Task: estimate the r²SCAN result for Ti2RuGa2 in P4/mbm, #127.
Answer: E_hull 89 meV per atom, E_coh 4.80 eV atom⁻¹, N(E_F) 0.18 per eV per atom, γ_bare 2.05 mJ/(mol K²) and theoretical density 7.42 g/cm3

Q: What does r²SCAN give for NaSr2RuO6 in P21/c, #14?
A: The E_hull is 29 meV per atom, the E_coh is 4.80 eV atom⁻¹, the N(E_F) is 0.43 per eV per atom, the γ_bare is 10.0 mJ/(mol K²) and the theoretical density is 4.95 g/cm3.

Task: estimate the r²SCAN result for ordered ZnGa0.5Al0.5 in C2/m, #12.
Answer: E_hull 67 meV per atom, E_coh 2.28 eV atom⁻¹, N(E_F) 0.28 per eV per atom, γ_bare 1.32 mJ/(mol K²) and theoretical density 6.10 g/cm3

Task: estimate the r2SCAN+rVV10 result for Ge31Se69 glass (remark: a learned potential made the glass).
Answer: phonon entropy at 300 K 4.77 k_B per atom and zero-point energy 28.8 meV per atom